formula & symmetry & theory & total magnetic moment [μB/formula unit] \\
\hline
monoclinic FMnNa$_{2}$O$_{2}$ & C2/m, No. 12 & PBE+U & 0.00 \\